Calculated properties

r2SCAN predicts that a random alloy of FeAl0.5Si0.5 (Pm-3m) has a mean absolute spin magnetic moment within Fe atomic spheres of 0.30 μB.
r2SCAN+rVV10 gives Hf2N2S (0001) with a SiC (111)B (F-43m) overlayer a minimum atom–atom distance between film and substrate of 1.54 Å.
r2SCAN+rVV10 predicts that a-(SnO2)0.696(WO3)0.217(Al2O3)0.087 (remark: a learned potential made the glass; this method failed its lab check; its conductivities tend to be low) has a κ_AF at 600 K of 0.793 W m⁻¹ K⁻¹.
r2SCAN predicts that monoclinic FePd3Pt4 intermetallic (C2/m, monoclinic) has a Fe 3d partial density of states at the Fermi level per eV per Fe atom of 0.53, a Pd 4d partial density of states at the Fermi level per eV per Pd atom of 0.80 and a Pt 5d partial density of states at the Fermi level per eV per Pt atom of 0.81.
r2SCAN+rVV10 with HSE06 band edges predicts that SrO (100) covered by hexagonal MoTe2 (0001) has a valence-band edge of the film above that of the substrate of 0.199 eV and a conduction-band edge of the film above that of the substrate of -3.37 eV.
r2SCAN gives orthorhombic YScPd intermetallic (Pnma, orthorhombic) an electric field gradient V_zz at Pd of 10.8 ×10²¹ V/m², an electric field gradient asymmetry η at the palladium nucleus of 0.19, a Pd NQCC (absolute value) of 173 MHz and a highest-frequency Pd NQR line of 51.5 MHz.
r2SCAN predicts that VCo (Pm-3m) has a stiffness matrix element C11 of 322 GPa, a stiffness matrix element C12 of 155 GPa and a stiffness matrix element C44 of 122 GPa.
PET-MAD-S 1.6 (machine-learned potential) gives the (001) facet of monoclinic RhPtPd4 intermetallic (C2/m, monoclinic) (slab thickness = 8.4 Å) a surface formation energy of 1.8 J m⁻².
r2SCAN gives rhombohedral palladium gallium telluride (Pd32Ga3Te9) (R3, rhombohedral) a calculated bandgap of 0.0 eV.
r2SCAN+rVV10 with HSE06 band edges predicts that Si (111) covered by CaCl2 (010), lattice match 2 has a valence-band edge of the film above that of the substrate of -4.15 eV and a conduction-band edge of the film above that of the substrate of 1.78 eV.
r2SCAN predicts that the (0001) facet of rhombohedral Sc4Ir2Cu intermetallic (R-3m, rhombohedral) (outermost layer Sc, subsurface Ir) has an outward shift δz of outer Sc atoms with respect to mid-slab of -0.04 Å.
r2SCAN+SOC predicts that NaBiCrMoO8 (I-4) has a magnitude of the valence-band spin splitting of 19 meV and a spin-splitting energy ΔE (CB) of 79 meV.
r2SCAN gives cubic potassium actinium osmium selenide (KAc2OsSe6) (Fm-3m, cubic) a density of 6.820 g cm⁻³, an average nearest-neighbour interatomic distance of 2.720 Å, a lattice parameter along the a axis of 10.41 Å and a mean bond length between the K site and its 6 nearest neighbours of 2.764 Å.
r2SCAN predicts that orthorhombic Ca1 O5 Te2 (Pbcn, orthorhombic) has an occupation n_5s per Te atom of 1.3, a centre of gravity of the occupied Te 5s states with respect to the top of the valence band of -8.09 eV, an occupation n_5p per Te atom of 1.9, a centre of gravity of the occupied Te 5p states with respect to the top of the valence band of -4.20 eV, an occupation n_2p per O atom of 5.1 and a centre of gravity of the occupied O 2p states with respect to the top of the valence band of -2.55 eV.
r2SCAN gives LaAu2(SO4)4 (C2/m) (at 300 K) a lattice thermal conductivity κ_L of 2.0 W m⁻¹ K⁻¹, a monoisotopic lattice thermal conductivity of 2.0 W m⁻¹ K⁻¹, a lattice thermal conductivity at a grain size of 100 nm of 1.6 W m⁻¹ K⁻¹, a lattice heat diffusivity of 1.1 mm²/s, a volumetric specific heat at constant volume of 1.82 MJ/(m³ K) and an anharmonic phonon linewidth as a percentage of phonon frequency (weighted by heat capacity) of 2.4.
r2SCAN+rVV10 gives orthorhombic rubidium gadolinium mercury telluride (RbGdHgTe3) (Cmcm, orthorhombic) a conduction-band effective mass along a of 0.20 m₀, a m_e*[001] of 0.36 m₀ and an electron effective mass m_e* along the b direction of 0.52 m₀.
r2SCAN+rVV10 and r2SCAN predicts that orthorhombic As1 Ba1 Mg1 P1 Sr1 (Cmc21, orthorhombic) has a k²_max (thickness-shear mode) of 6.8 %, a maximum e_31,f of a clamped film of 0.69 C m⁻² and a (e_31,f²/ε)_max of 3.6 GPa.
r2SCAN predicts that the (110) facet of C15 HfCo2 (outermost layer a half-occupied layer of Co, subsurface HfCo) has an outward shift δz of outer Co atoms with respect to mid-slab of -0.18 Å.
r2SCAN predicts that tetragonal MgMnCu4Al2 intermetallic (I41/amd, tetragonal) has an occupation n_3d per Mn atom of 5.6, a centre of gravity of the occupied Mn 3d states with respect to the Fermi energy of -3.13 eV, an occupation n_3d per Cu atom of 9.8, a centre of gravity of the occupied Cu 3d states with respect to the Fermi energy of -3.73 eV, an occupation n_3p per Al atom of 3.1 and a centre of gravity of the occupied Al 3p states with respect to the Fermi energy of -3.57 eV.
r2SCAN+U gives BiFeO4 (I41md) a shortest Fe–O distance of 2.00 Å and a shortest Bi–O distance of 2.09 Å.
r2SCAN gives TiCuP (Pnma) a R at λ = 450 nm of 44 %, a R at λ = 550 nm of 44 %, a R at λ = 633 nm of 48 % and a R at λ = 650 nm of 50 %.
r2SCAN+rVV10 gives tetragonal erbium copper sulfide (Er5CuS4) (I4/m, tetragonal) a density of 8.39 g cm⁻³, an energy above the convex hull of competing phases of 8 meV per atom and a density of states at the Fermi level of 0.25 per eV per atom.
r2SCAN predicts that Ta6Mo2Os (C2/m) has a Drude plasma energy ħΩ_p of 5.38 eV, an RMS Fermi velocity of 6.52 ×10⁵ m/s, an electrical resistivity times electron MFP of 11.6 ×10⁻¹⁶ Ω m², a ħω_p,min of 4.47 eV, a largest intraband plasma frequency of 5.84 eV and a resistivity scaling figure of merit ρλ for the best axis of 10.1 ×10⁻¹⁶ Ω m².
HSE06+D3 gives monoclinic Ge2 S1 Se5 Zr1 (Cm, monoclinic) a mean bond length between the Zr site and its 6 nearest neighbours of 2.681 Å.